{"compound": "BaCu₂P₄", "space_group": "Fddd", "method": "r2SCAN meta-GGA", "unit cell volume [Å³]": 1177, "number of atoms in the cell": 56}
{"compound": "pentasulfane", "space_group": "C2/c", "method": "r²SCAN+D4", "unit-cell volume (28 atoms) [Å³]": 578.8}